Computed values

Formula & Space group & Theory & Result \\
\hline
intermetallic Hf$_{2}$RuZn & #123 & optB88-vdW & unit-cell volume 69.68 Å³; number of atoms in the cell 4 \\
H$_{2}$OF$_{3}$ & #5 & r2SCAN+rVV10 & cell volume V (Z = 4) 243.8 Å³ \\
2H-stannic sulfide & - & PBE+D3(BJ) & cell volume 67.55 Å³; number of formula units Z 1 \\
alpha-gallium(III) fluoride & - & r2SCANh & cell volume (hexagonal axes, 24 atoms) 274.8 Å³ \\
SrCa & Pm-3m & PET-OMAD-S (machine-learned potential) & unit cell volume 90.94 Å³; number of formula units Z 1 \\
Mg4Ni3O5(OH)2F2 & P3m1 & r2SCAN+U & volume of the conventional unit cell (36 atoms) 347.8 Å³; volume per atom 9.660 Å³ \\
Ag$_{2}$SnTeS$_{2}$ & #36 & HSE06+D3 & conventional cell volume (Z = 4) 625.7 Å³ \\
BaPdSe2 & I-42d & DFT-PBE & unit cell volume 421.6 Å³; number of formula units Z 4 \\